Calculated properties

CuGaGeP₃ in P1̄ / r²SCAN+rVV10 / cell volume V (72 atoms): 1346 Å³ / volume per atom: 18.69 Å³
Cu2RuO5 in C2/c / r²SCAN / volume of the unit cell: 329.3 Å³ / number of atoms in the cell: 32
BiTe₂ (bismuth telluride) in C2/m / PET-OMAD-S+D3(BJ) (machine-learned potential) / unit-cell volume (Z = 8): 729.6 Å³
Ag-Cu-In compound AgCu₆In in P6̄m2 / optB86b-vdW / unit cell volume: 108.6 Å³ / number of formula units Z: 1 / volume per atom: 13.57 Å³
Zr₃NbN₄ (zirconium niobium nitride) in Pm3̄m / PET-OMat-S (machine-learned potential) / cell volume (Z = 1): 94.69 Å³ / volume per atom: 11.84 Å³
La2Pt4CuSb3 in P-4m2 / r²SCAN / cell volume V (10 atoms): 217.3 Å³
Zr₃MoSe₂Te₆ in P2/m / rev-vdW-DF2 / volume of the unit cell (Z = 1): 328.3 Å³
CsSnClI₂ in Pmmm / PET-OMAD-S (machine-learned potential) / volume of the conventional unit cell (Z = 1): 202.4 Å³
Mn₃V₂O₈ (manganese vanadium oxide) in P1̄ / PBEsol / unit cell volume: 164.0 Å³ / number of atoms in the cell: 13
WSn₃S₂Se₆ in P2/m / r²SCAN+rVV10 / unit cell volume (Z = 1): 295.7 Å³
ZnGaAlSiAs4 in P-421m / HSE06 / volume of the conventional unit cell: 356.8 Å³ / number of atoms in the cell: 16
BaLa₂RuO₇ (barium lanthanum ruthenium oxide) in P2₁/c / r²SCAN / unit-cell volume: 632.7 Å³ / number of atoms in the cell: 44